Simulation summary

| crystal | symmetry | case | method | remark | result |
|---|---|---|---|---|---|
| rhombohedral BaCoC2O6 | R-3m, no. 166 | spins alternating (10-11) planes | HSE12s | - | maximum local spin moment 2.759 μ_B |
| cubic Si3As4 | P-43m, no. 215 | - | r²SCAN | - | B/G 1.42; P-wave velocity V_P 5.50 km s⁻¹; speed of sound (transverse waves) 3.32 km s⁻¹; average elastic wave velocity v_m 3.67 km s⁻¹; Debye temperature 392 K; amorphous limit of the lattice thermal conductivity 0.87 W m-1 K-1 |
| PbSiC2 | Pmm2 | at 0.5 GPa | r2SCAN+rVV10 | doubtful | avg. Fermi velocity v_F 7.228 10⁵ m/s |
| PtNi2Pb | I-4m2 | - | HSE06 | - | lowest q = 0 optical phonon frequency ν_opt (minus sign if imaginary) 126.2 cm⁻¹ |
| Sc2HfRu2 | Cmmm | - | r²SCAN | - | plasma frequency 3.94 eV; r.m.s. Fermi speed 5.41 ×10⁵ m/s; resistivity–mean free path product (ρλ) 18.1 ×10⁻¹⁶ Ω m²; lowest plasma frequency ω_p 3.33 eV; maximum plasma frequency 4.71 eV; best-axis ρλ 12.5 ×10⁻¹⁶ Ω m² |
| Sr5Ca3Ni2S12 | R32 | - | r²SCAN | doubtful: two programs disagree under PBEsol | hole conductivity effective mass (directional harmonic mean) 0.768 mₑ |
| hexagonal Mg7In | P-6m2, no. 187 | - | TPSS | - | density of states within about 0.4 eV of the Fermi energy 0.417 states/eV per atom |
| orthorhombic ScAuZn3 | Imm2, no. 44 | - | r²SCAN | - | wavelength of the reflectance dip 550 nm; R_min at the reflectivity dip 53 % |
| orthorhombic CdBeSe2 | Pmc21, no. 26 | - | r²SCAN | - | maximum longitudinal piezoelectric coefficient e_33* 0.10 C/m²; largest longitudinal piezoelectric charge coefficient 1.6 pC/N; max. shear d coefficient 3.4 pC/N; unsigned hydrostatic piezo coefficient d_h 0.6 pC/N; largest longitudinal piezoelectric voltage constant 20.3 mV m/N; highest thickness coupling coefficient k_t² 0.1 % |
| orthorhombic NaTa3O8 | Ibam, no. 72 | Na_i center, in the growth that favours it most | r2SCAN with HSE06 band edges | - | defect formation enthalpy with the Fermi energy at midgap 0.71 eV |
| rhombohedral SrBi2Sc2O7 | R32, no. 155 | - | r²SCAN | - | lowest q = 0 optical phonon frequency ν_opt (minus sign if imaginary) -31.91 cm⁻¹; one-third of the trace of the high-frequency dielectric tensor 3.577; long-wavelength index of refraction (isotropic average) 1.891; extraordinary minus ordinary refractive index -0.136 |
| trigonal Ta3NbC2N2 | P3m1, no. 156 | v_N[0] center (next to 4 Ta), 32-atom cell, from the pure elements | r2SCAN+rVV10 | doubtful: it includes the strain energy of another functional's geometry | formation energy E_f 2.3 eV |
| CaB2C2 | I4/mcm | - | r²SCAN | - | Ca RMS displacement per axis at 0 K 0.046 angstrom; B RMS displacement per axis at 0 K 0.052 angstrom; C RMS displacement per axis at 0 K 0.054 angstrom |
| cubic TaMnFeGe | F-43m, no. 216 | holes in the valence band | r2SCAN with spin–orbit coupling | The undoped crystal's own electrons and holes change the coefficient by 10 μV/K or more up to 10¹⁸ per cm³ at 600 K and up to 10¹⁹ at 900 K, and the second set's often at heavier doping and lower temperature too. Those values hang on the gap, and on giving electrons and holes the same relaxation time. HSE06 gives these bands a gap of 1.21 eV | S at carrier concentration 1e+18 cm⁻³ and T = 900 K 208 μV/K; S at carrier concentration 1e+19 cm⁻³ and T = 900 K 283 μV/K; S at carrier concentration 1e+20 cm⁻³ and T = 900 K 303 μV/K; S at carrier concentration 1e+21 cm⁻³ and T = 900 K 160 μV/K |
| CaBiF5 | P21/c | - | r²SCAN | - | electron DOS mass m_de 0.95 mₑ; effective density of states in the conduction band at 300 K 2.3e+19 per cm³; energy difference between the first and second conduction bands 0.16 eV; m_h* 4.0 mₑ; valence-band density-of-states effective mass 4.5 mₑ; effective density of states in the valence band at 300 K 2.4e+20 per cm³ |
| tetragonal BaMnRhP2(100) slab | I-4m2, no. 119 | 5.9 Å film | PBEsol | - | density of states within about 0.2 eV of the Fermi energy 0.705 states/eV per atom; spin polarisation of the electronic states near the Fermi level -11.02 %; maximum local spin moment 2.745 μ_B |